First-principles data

Formula; Space group; Functional; Remark; Result; expt.
Rb₂NbS₃; P-1, No. 2; r²SCAN+rVV10; -; "convex hull distance ΔE_hull 31 meV atom⁻¹; E_coh per atom 4.36 eV atom⁻¹; ρ 3.17 g/cm³"; -
YSbF₈; P2₁/m, No. 11; r2SCAN meta-GGA; -; "convex hull distance ΔE_hull 0.0 meV atom⁻¹; E_coh per atom 4.61 eV atom⁻¹; ρ 4.45 g/cm³; formation energy with SOC -3.232 eV atom⁻¹"; -
Ba₆Sc₂Al₄O₁₅; P2/c, No. 13; r2SCAN meta-GGA; -; "convex hull distance ΔE_hull 0.0 meV atom⁻¹; E_coh per atom 6.18 eV atom⁻¹; ρ 5.19 g/cm³"; -
Cd₂GeSiP₄; I-4, No. 82; r2SCAN meta-GGA; -; "convex hull distance ΔE_hull 0.0 meV atom⁻¹; E_coh per atom 3.26 eV atom⁻¹; ρ 4.27 g/cm³"; -
KNa₂BN₂; I4/mmm, No. 139; r2SCAN meta-GGA; -; "convex hull distance ΔE_hull 0.0 meV atom⁻¹; E_coh per atom 3.78 eV atom⁻¹; ρ 2.26 g/cm³"; -
LT-TiPtGe; -; r2SCAN meta-GGA; -; "convex hull distance ΔE_hull 0.0 meV atom⁻¹; E_coh per atom 5.72 eV atom⁻¹; ρ 9.97 g/cm³; formation energy with SOC -0.973 eV atom⁻¹"; -
GdSBr; P2₁/c, No. 14; r²SCAN+rVV10; -; "convex hull distance ΔE_hull 0.0 meV atom⁻¹; E_coh per atom 5.23 eV atom⁻¹; ρ 5.68 g/cm³"; density 5.62 g/cm³ (monoclinic, X-ray density)
TaTeBr₉; P2₁/m, No. 11; r²SCAN+rVV10; -; "convex hull distance ΔE_hull 5 meV atom⁻¹; E_coh per atom 2.95 eV atom⁻¹; ρ 4.74 g/cm³; formation energy with SOC -0.745 eV atom⁻¹"; -
CaSF; Cmce, No. 64; r2SCAN meta-GGA; -; "convex hull distance ΔE_hull 52 meV atom⁻¹; E_coh per atom 4.86 eV atom⁻¹; ρ 2.93 g/cm³"; -
Tb₇RhBr₁₂; R-3, No. 148; r²SCAN+rVV10; 4f levels left out; "convex hull distance ΔE_hull 7 meV atom⁻¹; ρ 5.84 g/cm³"; -
Rb₄ZnF₆; R-3c, No. 167; r2SCAN meta-GGA; -; "convex hull distance ΔE_hull 17 meV atom⁻¹; E_coh per atom 3.73 eV atom⁻¹; ρ 4.16 g/cm³"; -
Ca4CrN4; P-1; r2SCAN meta-GGA; -; "convex hull distance ΔE_hull 45 meV atom⁻¹; E_coh per atom 4.49 eV atom⁻¹; ρ 3.29 g/cm³"; -
Cs₂KUF₈; I-4m2, No. 119; r²SCAN+U; -; "convex hull distance ΔE_hull 23 meV atom⁻¹; ρ 4.67 g/cm³"; -
TlCu3Se2; C2/m; r2SCAN meta-GGA; -; "convex hull distance ΔE_hull 20 meV atom⁻¹; E_coh per atom 3.38 eV atom⁻¹; ρ 7.78 g/cm³; formation energy with SOC -0.221 eV atom⁻¹"; -
KCuRuF₆; C2, No. 5; r2SCAN meta-GGA; -; "convex hull distance ΔE_hull 52 meV atom⁻¹; E_coh per atom 3.95 eV atom⁻¹; ρ 3.69 g/cm³"; -
Ca₃GeSe₄; Pmm2, No. 25; r²SCAN+rVV10; -; "convex hull distance ΔE_hull 36 meV atom⁻¹; E_coh per atom 4.47 eV atom⁻¹; ρ 4.19 g/cm³"; -